Simulation summary

La₂Pd₄GaSb₃ in P-4m2 / r2SCAN meta-GGA / states at the Fermi level per eV per atom of its element (Sb 5p) 0.36
Pd₄GeSe₈ in R-3m / r2SCAN meta-GGA / states at the Fermi level per eV per atom of its element (Pd 4d) 0.40 / states at the Fermi level per eV per atom of its element (Ge 4s) 0.15 / states at the Fermi level per eV per atom of its element (Ge 4p) 0.26 / states at the Fermi level per eV per atom of its element (Se 4p) 0.38
Sb3Se4 in C2/m / r2SCAN+rVV10 / states at the Fermi level per eV per atom of its element (Sb 5s) 0.007 / states at the Fermi level per eV per atom of its element (Sb 5p) 0.29 / states at the Fermi level per eV per atom of its element (Se 4p) 0.079
LiRuGa₂ in Fm-3m / r2SCAN meta-GGA / states at the Fermi level per eV per atom of its element (Ru 4d) 0.81 / states at the Fermi level per eV per atom of its element (Ga 4s) 0.038 / states at the Fermi level per eV per atom of its element (Ga 4p) 0.28